When hexagonal Ge3PZr5 (P6_3/mcm, no. 193) is calculated with DFT (r2SCAN), the real dielectric function ε_1(633 nm) is 8.0 and the imaginary part of the relative permittivity at 633 nm is 22.

When tetragonal HfPd5Sn (P4/mmm, no. 123) is calculated with DFT (r2SCAN), the real dielectric function ε_1(633 nm) is 6.3 and the imaginary part of the relative permittivity at 633 nm is 42.

When monoclinic AgAu6Hf (C2/m, no. 12) is calculated with DFT (r2SCAN), the real dielectric function ε_1(633 nm) is -2.5 and the imaginary part of the relative permittivity at 633 nm is 18.

We ran r2SCAN+rVV10 on orthorhombic BaLaPdS3 (Cmcm, no. 63) and found that its real dielectric function ε_1(633 nm) is 5.7 and its imaginary part of the relative permittivity at 633 nm is 1.5.

We ran DFT (r2SCAN) on orthorhombic CaGaIrSn (Amm2, no. 38) and found that its real dielectric function ε_1(633 nm) is -2.5 and its imaginary part of the relative permittivity at 633 nm is 13.

When monoclinic Ca2Ga2Pd (C2/m, no. 12) is calculated with DFT (r2SCAN), the real dielectric function ε_1(633 nm) is -7.9 and the imaginary part of the relative permittivity at 633 nm is 14.

We ran DFT (r2SCAN) on tetragonal Au4Ba2Ga3In (P-4m2, no. 115) and found that its real dielectric function ε_1(633 nm) is -13 and its imaginary part of the relative permittivity at 633 nm is 21.

When orthorhombic IrPtTi2 (Cmmm, no. 65) is calculated with DFT (r2SCAN), the real dielectric function ε_1(633 nm) is 4.1 and the imaginary part of the relative permittivity at 633 nm is 27.